DFT results

r²SCAN+U predicts that CaNiSi2O6 [C2/c] (remark: without scattering by spins) has an a-axis lattice thermal conductivity κ_lat at room temperature (r2SCAN+U, phonon BTE) of 6.86 W/mK, a b-axis κL at room temperature from the phonon BTE with r2SCAN+U of 5.97 W/mK, a c-axis lattice thermal conductivity at room temperature from the Boltzmann transport equation with r2SCAN+U of 10.32 W/mK, a maximum directional κL at room temperature from the r2SCAN+U phonon Boltzmann transport equation of 10.50 W/mK and a directionally averaged isotopically pure lattice thermal conductivity κ_lat at room temperature from the Boltzmann transport equation with r²SCAN+U of 7.84 W/mK.

r²SCAN+U predicts that CuBe4O4F [P3m1] has an a-axis lattice thermal conductivity κ_lat at room temperature (r2SCAN+U, phonon BTE) of 130.50 W/mK, a b-axis κL at room temperature from the phonon BTE with r2SCAN+U of 130.50 W/mK, a c-axis lattice thermal conductivity at room temperature from the Boltzmann transport equation with r2SCAN+U of 35.15 W/mK, a maximum directional κL at room temperature from the r2SCAN+U phonon Boltzmann transport equation of 130.50 W/mK, a MFP above which phonons contribute half of κL at room temperature from the Boltzmann transport equation with r²SCAN+U of 56.5 nm and a directionally averaged isotopically pure lattice thermal conductivity κ_lat at room temperature from the Boltzmann transport equation with r²SCAN+U of 102.14 W/mK.